Simulation summary

When 2H-CrSe2 is calculated with rVV10, the unit-cell volume is 116.4 Å³ and the number of atoms in the cell is 6.
When hexagonal AuGaO2 in P6_3/mmc is calculated with rev-vdW-DF2, the unit-cell volume (8 atoms) is 99.41 Å³.
When Ti2NbCN2 in I4mm is calculated with SevenNet-l3i5 (machine-learned potential), the unit-cell volume is 123.3 Å³ and the number of formula units Z is 2.
When tetragonal GeLa2Ru2Si in P4mm is calculated with r2SCAN+SOC, the unit-cell volume is 131.3 Å³ and the number of atoms in the cell is 6.
When RbNaZnS2 in C2/c is calculated with GGA-PBEsol, the unit-cell volume (20 atoms) is 499.3 Å³.
We ran MACE-MPA-0+D3(BJ) (machine-learned potential) on orthorhombic AlKO2 in Pbca and found that its unit-cell volume (64 atoms) is 923.8 Å³.
When rhombohedral CdH12O9Te in R3 is calculated with GGA-PBEsol, the unit-cell volume (hexagonal axes) is 632.1 Å³ and the number of formula units Z is 3.
We ran HSE on Zr3AlSe in Cmcm and found that its unit-cell volume (Z = 4) is 425.4 Å³.
When rhombohedral Cl6LiTiTl2 in R-3 is calculated with GGA-PBEsol, the unit-cell volume (hexagonal axes) is 699.6 Å³, the number of formula units Z is 3 and the volume per atom is 23.32 Å³.
We ran GGA-PBEsol on orthorhombic AsGaIn3P3 in Amm2 and found that its unit-cell volume (16 atoms) is 394.9 Å³.
When monoclinic Ag2CoF6Li in C2/m is calculated with r2SCAN+U, the unit-cell volume is 233.0 Å³, the number of formula units Z is 2 and the volume per atom is 11.65 Å³.
We ran GGA-PBEsol on tetragonal Br2I4Rb2Ta in I4/mmm and found that its unit-cell volume is 667.4 Å³ and its number of formula units Z is 2.
We ran MACE-MPA-0 (machine-learned potential) on Sr5N2Se2 in C2/m and found that its unit-cell volume (Z = 2) is 489.9 Å³.
We ran GGA-PBEsol on orthorhombic AlO6Pb2Ta in Pmm2 and found that its unit-cell volume is 121.7 Å³ and its number of atoms in the cell is 10.
When Ga4N3As in P3m1 is calculated with PET-OMAD-S (machine-learned potential), the unit-cell volume is 109.5 Å³ and the number of formula units Z is 1.
When tetragonal Ni9SbSn2 in I4/mmm is calculated with SevenNet-l3i5 (machine-learned potential), the unit-cell volume is 311.1 Å³, the number of atoms in the cell is 24 and the volume per atom is 12.96 Å³.